DFT results

- (110) Ir₄Co surface (I4/m, tetragonal), 8.4 Å film: PBEsol+DMFT γ 29.455 mJ/(mol K²)
- MnCo2Al2Ga2 (P4mm): PBEsol+DMFT γ 37.660 mJ/(mol K²)